## Heusler Co<sub>2</sub>FeSi
DFT-PBEsol results
conventional cell volume (Z = 4): 171.0 Å³

## Ga<sub>2</sub>AlP<sub>3</sub> (space group P3m1, no. 156)
DFT-PBEsol results
conventional cell volume: 121.3 Å³
number of atoms in the cell: 6

## VWIrCu (space group Pmmm)
DFT-PBEsol results
cell volume: 53.66 Å³
number of formula units Z: 1

## Zr6CuBi2 (space group P-62m)
r²SCAN-L results
unit cell volume: 202.6 Å³
number of atoms in the cell: 9

## Y<sub>6</sub>RuO<sub>12</sub> (space group R-3, no. 148)
DFT (r2SCAN) results
unit cell volume (hexagonal axes): 765.5 Å³
number of atoms in the cell: 57

## Hf<sub>2</sub>Nb<sub>2</sub>B<sub>3</sub> (space group C2/m, no. 12)
PET-OMAD-S (machine-learned potential) results
unit cell volume: 204.1 Å³
number of formula units Z: 2

## Au<sub>2</sub>Cu<sub>3</sub>In (space group P-62m, no. 189)
DFT (r2SCAN) results
conventional cell volume (Z = 1): 92.08 Å³

## Ni<sub>2</sub>FeSe<sub>4</sub> (space group Fd-3m, no. 227)
DFT (r2SCAN) results
conventional cell volume: 1053 Å³
number of atoms in the cell: 56

## Hf<sub>2</sub>TiAu<sub>2</sub>B<sub>4</sub> (space group Immm, no. 71)
DFT (r2SCAN) results
unit cell volume (Z = 2): 219.8 Å³

## K<sub>2</sub>NaSb (space group P6/mmm, no. 191)
DFT-PBE results
unit cell volume (4 atoms): 205.5 Å³

## ThFe<sub>2</sub>SiC (space group Cmcm, no. 63)
DFT (r2SCAN) results
unit cell volume: 294.6 Å³
number of formula units Z: 4

## NbV2O6 (space group Cmcm)
r²SCAN+U results
cell volume (36 atoms): 503.6 Å³

## barium manganese arsenide (BaMn<sub>2</sub>As<sub>2</sub>) (space group I4/mmm, no. 139)
r²SCAN+D4 results
volume of the conventional unit cell: 230.6 Å³
number of atoms in the cell: 10

## HfCu<sub>4</sub>Al<sub>8</sub> (space group I4/mmm, no. 139)
DFT (r2SCAN) results
unit cell volume (26 atoms): 374.1 Å³

## BaLaGa (space group P4/nmm)
r²SCAN+rVV10 results
unit-cell volume: 216.4 Å³
number of formula units Z: 2

## HgTiNSb (space group P3m1, no. 156)
MACE-MPA-0 (machine-learned potential) results
remark: doubtful: it relaxed to a cell whose proportions differ from the given one's by over 8%
unit-cell volume: 106.2 Å³
number of formula units Z: 1
volume per atom: 26.54 Å³